DFT results

DFT (r2SCAN) gives Mg9YZn3 (space group C2/m) an imaginary part of the interband dielectric function at 0.5 eV of 105, an imaginary part of the interband dielectric function at 0.75 eV of 71, an imaginary part of the interband dielectric function at 1 eV of 58, an imaginary part of the interband dielectric function at 1.25 eV of 53, an imaginary part of the interband dielectric function at 1.5 eV of 44 and an imaginary part of the interband dielectric function at 2 eV of 24. DFT (r2SCAN) gives Al3PtSc3Sn2 (space group P-62m) an imaginary part of the interband dielectric function at 3 eV of 18 and an imaginary part of the interband dielectric function at 5 eV of 10.